Sr2Pd3PtAs4 [P-4m2]
functional: r2SCAN meta-GGA
450 nm reflectance: 30 %
550 nm reflectance: 53 %
633 nm reflectance: 59 %
650 nm reflectance: 61 %

CrAm6Si2S14 [P3]
functional: r2SCAN meta-GGA
Cr-projected spin moment magnitude from a calculation with spin-orbit coupling: 2.61 Bohr magnetons
Am-projected spin moment magnitude from a calculation with spin-orbit coupling: 5.75 Bohr magnetons
net spin magnetisation including spin-orbit coupling: 33.05 μB per formula unit

K3Ga3As4 [Pnna]
functional: r²SCAN+rVV10
formation enthalpy: -0.59 eV atom⁻¹

La3FeNiAu2 [Cm]
functional: rev-vdW-DF2
remark: not the ground state
magnetic moment: 0.22 Bohr magnetons per atom

ScCo₂BSi [I4mm, no. 107]
functional: TM
electronic density of states near the Fermi level (within about 0.2 eV): 0.380 states/eV per atom

Al₂TiO₅ [Pnnm, no. 58], biaxially strained by +3% in the (010) plane
functional: DFT (PBEsol)
direction-averaged in-plane stress σip (positive for tension): 7.501 GPa

ScHf4In5 [P4/mmm]
functional: r2SCAN meta-GGA
Js: 0.031 T
DOS spin polarization at EF: 6 %

IrGa₂Sn [Cmcm, no. 63]
functional: r2SCAN meta-GGA
interband part of Im ε(ω) at a photon energy of 3 eV: 17
interband part of Im ε(ω) at a photon energy of 5 eV: 13

ZnGa₂ [I4/mmm, no. 139]
functional: r2SCAN meta-GGA
width of the hyperbolic frequency range: 0.00 eV
mean interband ε″ (800–2500 nm): 58

8H-ZnS [P6₃mc, no. 186], under 3 GPa
functional: PET-OMAD-S (machine-learned potential)
isotropic average of the lattice thermal conductivity tensor at 300 K: 32.02 W/mK
κ_lat ⊥ c at 300 K: 33.60 W/mK
lattice thermal conductivity in the c direction at 300 K: 28.88 W/mK
isotropic average of the lattice thermal conductivity tensor at 300 K in the absence of isotopic disorder: 36.69 W/mK
measured: ZnS (phase not stated) at ambient pressure: thermal conductivity 27 W/(m K) (polycrystal, CVD, multispectral grade); ZnS (wurtzite, P63mc) at ambient pressure: thermal conductivity 27 W/(m K) (in the basal plane); ZnS (zincblende, F-43m) at ambient pressure: thermal conductivity 26.4 W/(m K) (273 K, natural mineral)

RuSe₂ [C2/m, no. 12]
functional: r²SCAN+rVV10
Re εr at 633 nm wavelength: 17
imaginary relative permittivity (2nk) at 633 nm: 16

(001)-oriented La₂Hf₂O₇ surface [P2₁, no. 4]
functional: r2SCAN meta-GGA
surface ionisation energy: 5.75 eV

Rb₂K₃InI₆ [C2/m, no. 12]
functional: r²SCAN+rVV10
mean Bader charge on rubidium atoms: 0.82 e
mean Bader charge on potassium atoms: 0.83 e
mean Bader charge on indium atoms: 0.64 e
mean Bader charge on iodine atoms: -0.79 e

CuFe₂GeC₂O₄F₁₂ [Pmna, no. 53]
functional: HSE06 hybrid DFT
calculated bandgap: 4.66 eV

LaOF(100) [P4/nmm]/HfZrO₄(101) [P1̄] [baddeleyite (-101)] heterojunction
functional: r²SCAN+rVV10 with HSE06 band edges
valence band offset (LaOF relative to HfZrO₄): -0.183 eV
conduction band offset (LaOF relative to HfZrO₄): 0.842 eV

LaRhIn [P-62m]
functional: r2SCAN meta-GGA
vibrational free energy F_vib at T = 50 K: 16 meV atom⁻¹
vibrational free energy F_vib at T = 100 K: 9 meV atom⁻¹
vibrational free energy F_vib at T = 200 K: -22 meV atom⁻¹
vibrational free energy F_vib at T = 298 K: -64 meV atom⁻¹
vibrational free energy F_vib at T = 600 K: -239 meV atom⁻¹
vibrational free energy F_vib at T = 1000 K: -530 meV atom⁻¹

Hf2NbC3 [P-3m1]
functional: r2SCAN meta-GGA
ΔSC: 0.47 meV
relative spread of SC gap values: 34 %
London penetration depth λL: 51 nm
superconducting coherence length: 190 nm
phonon-enhanced Sommerfeld coefficient: 5.4 mJ/(K² mol of formula units)
spin-summed density of states at the Fermi energy: 0.25 per eV per atom

Sc₂Ti₂C₃ [C2/m, no. 12]
functional: r2SCAN meta-GGA
principal EFG component Vzz at the Sc site: -3.41 ×10²¹ V/m²
(Vxx − Vyy)/Vzz at the Sc site: 0.31
absolute value of the nuclear quadrupole coupling constant of scandium: 18.1 MHz
highest NQR transition frequency for Sc: 3.85 MHz
principal EFG component Vzz at the Ti site: 5.08 ×10²¹ V/m²
(Vxx − Vyy)/Vzz at the Ti site: 0.12

ZnGe₂VO₆ [P2₁/c, no. 14]
functional: r²SCAN+U shifted to the HSE06 gap
refractive index extrapolated to infinite wavelength: 1.93
ε_inf: 3.72
real refractive index (589 nm): 1.90
long-wavelength Δn: 0.064
589 nm birefringence: 0.031
direct-transition absorption onset at α = 1 × 10⁴ cm⁻¹: 1.13 eV

C₂₀H₂₅NO₅ [P1, no. 1]
functional: r²SCAN+rVV10
stiffness matrix element C11: 20.0 GPa
stiffness matrix element C12: 8.3 GPa
stiffness matrix element C13: 8.8 GPa
stiffness matrix element C22: 20.4 GPa
stiffness matrix element C23: 8.9 GPa
stiffness matrix element C33: 21.0 GPa

SrCuSb [P63/mmc], Mg on Cu's site, in the growth that favours it most
functional: r²SCAN+rVV10 with HSE06 band edges
formation energy with the Fermi level at midgap: 1.28 eV

Mn3Al [Fm-3m]
functional: r2SCAN meta-GGA
remark: not the ground state; doubtful
lowest optical-branch frequency at the BZ center (negative for an imaginary mode): 209.1 cm^-1

filled skutterudite CeFe₄P₁₂, O_P center, optimal growth conditions for forming the defect
functional: r²SCAN with HSE06 band edges
formation energy with the Fermi level at midgap: 3.12 eV

(112̄0)-oriented Ti₂Mn₄Al₃ surface [P3̄m1, no. 164]
functional: r2SCAN meta-GGA
surface energy per unit area: 1.69 J/m²